Computed values

## Zr6CSb (space group R-3, no. 148)
r2SCAN meta-GGA results
volume of the conventional unit cell (hexagonal axes): 503.9 Å³
number of atoms in the cell: 24

## V5B12 (vanadium boride) (space group C2/m, no. 12)
r2SCAN meta-GGA results
cell volume V (Z = 2): 260.1 Å³
volume per atom: 7.650 Å³

## Ni2In3 (space group P-3m1)
DFT (PBE) results
unit-cell volume (Z = 1): 91.39 Å³

## Sc2FeCoRu2Sb2 (space group P-4m2, no. 115)
r2SCAN meta-GGA results
volume of the conventional unit cell: 122.9 Å³
number of atoms in the cell: 8
volume per atom: 15.36 Å³

## WMo2Te6 (tungsten molybdenum telluride) (space group P2_1/m, no. 11)
r²SCAN+rVV10 results
volume of the conventional unit cell (36 atoms): 942.8 Å³
volume per atom: 26.19 Å³

## Cs2CuInCl6 (cesium copper indium chloride) (space group P-3m1, no. 164)
DFT (PBEsol) results
conventional cell volume (Z = 1): 274.8 Å³
volume per atom: 27.48 Å³

## hexagonal GeSb4Te7 (space group P-3m1, no. 164)
r²SCAN+D4 results
unit cell volume (12 atoms): 382.7 Å³

## FeCo4Cu3 intermetallic (space group Pmmm, no. 47)
PET-OMat-S (machine-learned potential) results
conventional cell volume: 90.78 Å³
number of atoms in the cell: 8
volume per atom: 11.35 Å³